Y2AgAl3 (Cm) by DFT-r2SCAN => average Bader charge of Y 1.55 e, average Bader charge of Ag -1.82 e, average Bader charge of Al -0.43 e